Computed values

rhombohedral GaAlNP (R3m, No. 160); LDA; unit cell volume (hexagonal axes, Z = 3): 181.1 Å³
rhombohedral MnTiCl$_6$ (R$\bar{3}$, No. 148); HSE06; unit cell volume (hexagonal axes, 24 atoms): 557.9 Å³
monoclinic BaCu$_2$Sn$_2$ (C2/m, No. 12); WC; unit cell volume (10 atoms): 233.8 Å³
tetragonal LaScSb (I4/mmm, No. 139); PET-OMAD-S (machine-learned potential); unit cell volume (Z = 4): 333.0 Å³
rhombohedral PtTe (R$\bar{3}$m, No. 166); optB86b-vdW; unit cell volume (hexagonal axes): 277.9 Å³; number of formula units Z: 6; volume per atom: 23.16 Å³
monoclinic Zn$_4$SSe$_3$ (Cm, No. 8); PBEsol; unit cell volume: 345.6 Å³; number of formula units Z: 2; volume per atom: 21.60 Å³
Y4GeSbSe2 (P2/m); r2SCAN+rVV10; unit cell volume (Z = 1): 206.0 Å³
tetragonal Ti$_3$Pt$_4$Sb$_4$ (I$\bar{4}$2m, No. 121); r2SCAN; unit cell volume (Z = 2): 469.7 Å³
rhombohedral KGdTe$_2$ (R$\bar{3}$m, No. 166); r2SCAN; unit cell volume (hexagonal axes): 436.0 Å³; number of formula units Z: 3
TaMo3S6 (Pm); r2SCAN; unit cell volume: 170.9 Å³; number of formula units Z: 1; volume per atom: 17.09 Å³
orthorhombic NaAg$_3$ZrSe$_2$S$_2$ (Cmm2, No. 35); r2SCAN; unit cell volume (18 atoms): 477.7 Å³
rhombohedral Hf$_3$NbN$_4$ (R$\bar{3}$m, No. 166); vdW-DF-cx; unit cell volume (hexagonal axes): 272.6 Å³; number of atoms in the cell: 24; volume per atom: 11.36 Å³
orthorhombic Zr$_2$Mn$_3$Co$_3$Ir$_2$ (Imm2, No. 44); r2SCAN; unit cell volume (Z = 4): 584.8 Å³
Ta2V3 (Fmmm); HSE06; unit cell volume (20 atoms): 303.6 Å³; volume per atom: 15.18 Å³
La4Sn2P (C2/m); r2SCAN; unit cell volume (Z = 2): 446.6 Å³
monoclinic GeSi$_2$O$_6$ (C2, No. 5); PBEsol; unit cell volume (18 atoms): 235.5 Å³; volume per atom: 13.08 Å³
tetragonal Zr$_2$Pt$_2$AlSb (I$\bar{4}$2d, No. 122); HSE06; unit cell volume (Z = 4): 495.0 Å³; volume per atom: 20.62 Å³
orthorhombic Sn$_2$Pb$_6$Se$_6$TeS (Imm2, No. 44); r2SCAN; unit cell volume: 942.9 Å³; number of formula units Z: 2; volume per atom: 29.47 Å³
monoclinic CeHo$_3$S$_6$ (P2$_1$/m, No. 11); r2SCAN; unit cell volume (20 atoms): 470.2 Å³
monoclinic Fr$_2$Na$_3$I$_5$ (C2/m, No. 12); r2SCAN+rVV10; unit cell volume: 865.4 Å³; number of formula units Z: 2
CuPt-type PdAg; HSE06; unit cell volume (hexagonal axes, Z = 3): 96.96 Å³
monoclinic PbGeI$_4$ (C2/m, No. 12); rVV10; unit cell volume (12 atoms): 477.8 Å³
BaCrN2 (Cmce); r2SCAN; unit cell volume (32 atoms): 519.4 Å³
cubic TmScPt$_2$ (Fm$\bar{3}$m, No. 225); PBE; unit cell volume: 308.6 Å³; number of formula units Z: 4